| formula | symmetry | system | theory | remark | result | experimental value |
|---|---|---|---|---|---|---|
| a-Ti0.55Hf0.27Al0.18O1.91 | - | - | r2SCAN+rVV10 | a learned potential made the glass | average Z*(Al) 3.18 e; average Z*(Hf) 5.21 e; average Z*(O) -2.45 e; average Z*(Ti) 4.89 e | - |
| fluorite-type cobalt disilicide | Fm-3m | - | AM05 | - | mean density of states in a window of roughly ±0.4 eV centred on E_F 0.320 states/eV per atom | - |
| Y2ScAlN4 | Pmmm | - | vdW-DF3-opt1 | - | computed minimum vertical band gap 0.383 eV | - |
| Y2HfTi3Ir4 | C222 | +1.6% uniaxial strain along [100] | PET-OMAD-S (machine-learned potential) | - | lowest zone-centre optic mode frequency (negative when imaginary) 57.92 1/cm | - |
| pyrite-type GeN2 | - | - | HSE06 | - | clamped-ion dielectric permittivity ε(∞) 6.36; optical refractive index 2.52; birefringence 0.000; reflectance in the transparent region below the gap 0.187; α_el 3.92 Å³ per formula unit | - |
| Ti6RuRh5 | Immm | - | r2SCAN | - | R at λ = 450 nm 49 %; R at λ = 550 nm 45 %; R at λ = 633 nm 45 %; R at λ = 650 nm 45 % | - |
| Mg2HfGeO6 | R3 | ordered, space group R3, 54% unlike pairs | HSE06 | - | atomic volume 10.4 Å3/atom | - |
| La2Ge2Se | R-3m | +1.5% shear strain between [0001] and [11-20] | HSE12 | - | mean density of states in a window of roughly ±0.2 eV centred on E_F 0.243 states/eV per atom; elastic strain energy 0.859 meV per atom; τ 0.711 GPa | - |
| elemental gallium (Ga) | Cmcm | - | r2SCAN | - | elastic constant C11 99.4 GPa; elastic constant C12 46.8 GPa; elastic constant C13 44.8 GPa; elastic constant C22 102 GPa; elastic constant C23 48.3 GPa; elastic constant C33 81.0 GPa | - |
| CdTe (110)/CdF2 (110), coincidence cell 2 | - | - | r2SCAN+rVV10 with HSE06 band edges | - | VBO (film relative to the substrate) 4.65 eV; CBO (film relative to the substrate) 0.720 eV | - |
| calcium tantalum oxynitride (CaTaO2N) | Pmc2_1 | - | r2SCAN | - | formation energy from the elements -2.67 eV per atom | - |
| Te2Se | R3m | - | r2SCAN+D3(BJ) | - | lowest zone-centre optic mode frequency (negative when imaginary) 79.38 1/cm; κ_l,avg (300 K) 2.193 W/(m·K); κ_ph(300 K) perpendicular to the c axis 2.872 W/(m·K); c-axis κ_lat at 300 K 0.836 W/(m·K); isotopically pure lattice thermal conductivity κ_pure at 300 K, averaged over x, y and z 2.204 W/(m·K) | - |
| CdI2-type tin(IV) selenide | - | point defect Sb_Sn | r2SCAN+rVV10 with HSE06 band edges | - | donor level (+/0) above E_v 0.76 eV; donor level (+/0) below E_c 0.54 eV; acceptor level (0/−) above E_v 1.04 eV; acceptor level (0/−) below E_c 0.26 eV | - |
| Fddd TiSi2(111) on Pm-3m TbMg(100) | - | - | r2SCAN+rVV10 | - | interfacial work of separation 3.12 J/m2; d_min (film–substrate) 2.69 angstrom; Φ(film) − Φ(substrate) 1.66 eV | - |
| Ga4AlN3Sb2 | R3m | - | PET-MAD-S 1.6 (machine-learned potential) | without LO-TO splitting | highest phonon wavenumber at q = 0 (without LO–TO splitting) 742 1/cm | - |
| AgBi5Te8 | F-43m | - | r2SCAN+rVV10 | - | V_zz at the Ag nucleus 0.00 ×10²¹ V/m² | - |
| Mg4Te3S | Pmn21 | F on Te's site, site 2a at 0 0.16 0.61 | r2SCAN+rVV10 with HSE06 band edges | - | zero-phonon transition energy for hole capture by the q = 0 defect 2.41 eV; lattice reorganization energy λ (h⁺ capture, initial q = 0) 1.00 eV; free-to-bound emission peak (radiative hole capture, initial q = 0) 1.41 eV; emission FWHM at 300 K for hole capture in charge state 0 0.55 eV | - |
| In3Te3I | Pnma | - | r2SCAN+rVV10 | - | conduction-band density-of-states effective mass 0.34 m₀; N_C (300 K) 5.1e+18 cm⁻³; energy offset of the second conduction band from the first 0.00 eV; hole effective mass 2.5 m₀; m*_DOS,h 5.5 m₀; effective density of states at the valence band edge at 300 K 3.2e+20 cm⁻³ | - |
| Zn9In(CN2)10 | P1 | - | HSE06 | - | computed band gap 3.06 eV | - |
| Rb3PtO2 | Pnnm | - | r2SCAN+rVV10 | - | V_zz at the O nucleus -8.70 ×10²¹ V/m²; asymmetry parameter of the electric field gradient at O 0.06; magnitude of the O quadrupole coupling constant 5.38 MHz; highest ν_NQR(O) 1.61 MHz | - |
| In2Ge2ScGaSe6 | C2 | - | HSE06 | - | atomic volume 24.9 Å3/atom | - |
| rock salt niobium(IV) carbide | Fm-3m | Si at infinite dilution | r2SCAN | it replaces Nb | solution energy at the solubility limit 2.70 eV; change in volume on solute incorporation -4.4 Å³ per solute atom | - |
| CsLiSeO4 | F-43m | - | SevenNet-l3i5 (machine-learned potential) | - | speed of sound (longitudinal, polycrystalline) 3.895 km s⁻¹; v_t (polycrystal) 2.016 km s⁻¹; elastic Debye temperature θ_D 245.5 K | - |
| Ge4As2Te7 (0001) covered by TiSi2 (010) [Cmcm] | - | - | r2SCAN+rVV10 | this method failed a lab check: work of separation | interfacial work of separation 1.40 J/m2 | - |
| c-titanium(IV) sulfide | - | - | GFN1-xTB (tight binding) | - | computed band gap 0.28 eV | TiS2 (CdI2 type, P-3m1): band gap = 0.3 eV (single crystal) |
| Ca4FeN4 | Ibca | - | r2SCAN | - | b-axis hole effective mass 0.90 m₀; hole effective mass along the a axis 2.6 m₀; m_h* (∥ c) 16 m₀ | - |
| KSnAlF6 | P1 | - | r2SCAN | doubtful: this method may have relaxed the cell to another structure than the given one | lowest zone-centre optic mode frequency (negative when imaginary) 26.93 1/cm; one-third of the trace of the high-frequency dielectric tensor 2.433 | - |
| C3H4BrN3O3Pb | Pna2_1 | - | r2SCAN+rVV10 | - | ΔE(VB1–VB2) 0.00 eV | - |
| NdP5 | P2_1/m | - | r2SCAN | doubtful: the result may owe much to the strain of another method's geometry | mean density of states in a window of roughly ±0.4 eV centred on E_F 0.283 states/eV per atom | - |
| zirconium(IV) sulfide (ZrS2) | R-3m | - | HSE06+SOC | - | intrinsic thermopower at 900 K -247 μV K⁻¹ | - |
| Am3CmZr4O14 | R-3m | - | r2SCAN | - | Cm 5f orbital occupancy per atom 7.1; center of gravity of occupied Cm 5f states relative to the valence band edge E_v -2.36 eV; 4d orbital population per Zr atom (occupied states) 1.7; occupied Zr 4d band center relative to the valence band maximum -5.04 eV; 2p orbital population per O atom (occupied states) 4.9; occupied O 2p band center relative to the valence band maximum -4.04 eV | - |
| AgPdF4 | I4/mcm | - | r2SCAN | - | Curie temperature 45 K; mean-field estimate of the ordering temperature 67 K; Curie-Weiss temperature θ_CW 67 K; width of the magnon spectrum 69 meV | - |